Computed values

CoBaN (space group Cmcm, orthorhombic) by GGA-PBEsol -> magnetic moment per formula unit 0.00 μB
Bi4Te5S (space group R-3m) by r2SCAN+rVV10 -> total magnetic moment per formula unit 0.00 μB
Cs2Ti2As2O (space group C2/m) by r²SCAN (remark: the magnetic order is undecided) -> magnetic moment 0.00 μB/formula unit
Pd2TbP2 (space group I4/mmm, tetragonal) by r²SCAN (remark: 4f moments left out) -> magnetic moment 0.00 μB/formula unit
HgP2N4 (space group I-4, tetragonal) by r²SCAN -> magnetic moment 0.00 μB per formula unit
Sr2YTaO6 (space group R-3) by r²SCAN -> total magnetic moment per formula unit 0.00 μ_B
U2O2Se (space group P-3m1, trigonal) by HSE -> magnetic moment per formula unit 0.00 μB
Dy4LiS5 (space group I4/m, tetragonal) by r2SCAN+rVV10 (remark: 4f moments left out) -> total magnetic moment 0.00 μB/formula unit
In3Sc8Ca3S16 (space group R-3m, rhombohedral) by r2SCAN+rVV10 -> magnetic moment 0.00 μB/formula unit
SrAlSi3 (space group I4mm) by GGA-PBEsol -> magnetic moment per formula unit 0.00 μB
Hf2Ta2Cu2Ge2Si4SeS (space group P4/nmm) by r²SCAN -> magnetic moment 0.00 μB per formula unit
Al5PdTb (space group P4/mmm, tetragonal) by PBEsol+SOC (remark: another spin order may be lower) -> magnetic moment 5.62 μB/formula unit
Hf3S (space group Cmcm, orthorhombic) by r²SCAN -> magnetic moment 0.00 μB/formula unit
Mo2Ta (space group P-3m1, trigonal) by r²SCAN -> total magnetic moment per formula unit 0.00 μ_B
Hg3S2 (space group C2/c, monoclinic) by HSE06+D3 -> total magnetization 0.00 μB per formula unit
Ca6MgAg2 (space group Immm) by r²SCAN -> magnetic moment 0.00 μB per formula unit
InRhMg (space group F-43m, cubic) by GGA-PBEsol -> net magnetic moment 0.00 μB per formula unit
Mo4K5SbO16 (space group C2/c, monoclinic) by r²SCAN -> total magnetic moment 0.00 μB per formula unit
MnLiO2 (space group Cm, monoclinic) by r²SCAN -> total magnetization 0.00 μB per formula unit
BiCoY2As (space group P63/mmc, hexagonal) by GGA-PBE (remark: another spin order may be lower) -> magnetic moment 0.9 μB/formula unit
TiGa2O4Se (space group Ibam, orthorhombic) by r2SCAN+U+rVV10 (remark: the magnetic order is undecided) -> total spin moment 0.50 μB per formula unit
TaMg2N3 (space group C2/m, monoclinic) by HSE -> magnetic moment 0.00 μB per formula unit
Rb3Ca4F12 (space group Im-3) by r²SCAN -> total spin moment per formula unit 1.00 μB
ZnCu2Rb3F9 (space group Cmcm, orthorhombic) by r²SCAN -> magnetic moment 0.00 μB/formula unit